{"compound": "Nd₂Cu(SO₄)₂(TeO₃)₂", "space_group": "P-1, #2", "method": "r2SCAN+U", "net non-4f magnetic moment [μB per formula unit]": 0.00}